Simulation summary

[TM] SiC (space group P3m1, #156), Si-site Rh (Rh_Si) (site 5 of 5), 1/20 substitution (remark: doubtful): calculated maximum gap around the Fermi energy = 0.676 eV [experimental value: undoped SiC (4H, P63mc): band gap = 3.26 eV (300 K)]